trigonal Pd$_{2}$Co$_{3}$ (P$\bar{3}$m1, no. 164) by BEEF-vdW (remark: doubtful: it includes the strain energy of another functional's geometry) → formation energy 0.11 eV per atom
ScZrAu2 (P4/mmm) by DFT-r2SCAN → formation energy -0.66 eV per atom
trigonal AuCa$_{3}$I$_{5}$ (P$\bar{3}$m1, no. 164) by r²SCAN+rVV10 → formation energy -1.61 eV per atom
triclinic C$_{3}$H$_{11}$ClNOP (P$\bar{1}$, no. 2) by r²SCAN+rVV10 → formation energy -0.48 eV per atom
orthorhombic Cu$_{4}$Na$_{3}$S$_{4}$ (Pbam, no. 55) by DFT-r2SCAN → formation energy -0.76 eV per atom
hexagonal PbHf$_{2}$C (P6$_{3}$/mmc, no. 194) by r²SCAN+rVV10 → formation energy -0.76 eV per atom
rhombohedral Mo$_{5}$Ta$_{2}$ (R$\bar{3}$m, no. 166) by AM05 → formation energy -0.14 eV per atom
Pb2MgSSe2 (Imm2) by DFT-HSE06 → formation energy -0.82 eV per atom
orthorhombic SnGe$_{4}$Se$_{5}$ (Immm, no. 71) by DFT-PBEsol → formation energy -0.28 eV per atom
rhombohedral Pt$_{3}$PdSr$_{2}$ (R$\bar{3}$m, no. 166) by DFT-r2SCAN → formation energy -0.88 eV per atom
ZnIn4Sb4S (R3m) by optB88-vdW (remark: doubtful: it includes the strain energy of another functional's geometry) → formation energy -0.15 eV per atom
monoclinic La$_{4}$Si$_{7}$ (C2/m, no. 12) by DFT-r2SCAN → formation energy -0.72 eV per atom
monoclinic TaInBa$_{2}$S$_{6}$ (P2$_{1}$/c, no. 14) by r²SCAN+rVV10 → formation energy -1.59 eV per atom
Hf3PtS6Se2 (P3m1) by DFT-HSE06 (remark: doubtful: it includes the strain energy of another functional's geometry) → formation energy -1.39 eV per atom
rhombohedral In$_{4}$CuSbS$_{8}$ (R3m, no. 160) by DFT-r2SCAN → formation energy -0.61 eV per atom
orthorhombic IrHoSi (Pnma, no. 62) by DFT-r2SCAN → formation energy -1.18 eV per atom
triclinic KSeO$_{4}$ (P$\bar{1}$, no. 2) by MACE-MPA-0 (machine-learned potential) → formation energy -1.12 eV per atom
orthorhombic PtBaGe (Pnma, no. 62) by DFT-r2SCAN → formation energy -0.91 eV per atom
triclinic MnK$_{2}$Se$_{2}$S (P$\bar{1}$, no. 2) by r²SCAN+rVV10 → formation energy -1.04 eV per atom
tetragonal BiNb (P4/nmm, no. 129) by DFT-r2SCAN → formation energy -0.05 eV per atom
orthorhombic ZrGeTe$_{4}$ (Cmc2$_{1}$, no. 36) by r²SCAN+rVV10 → formation energy -0.60 eV per atom
triclinic W$_{12}$Al$_{7}$PdO$_{48}$ (P1, no. 1) by DFT-r2SCAN → formation energy -2.47 eV per atom
Zn4Ga (R-3m) by DFT-r2SCAN → formation energy 0.06 eV per atom
rhombohedral RhCo$_{3}$Ti$_{4}$ (R$\bar{3}$m, no. 166) by DFT-r2SCAN → formation energy -0.51 eV per atom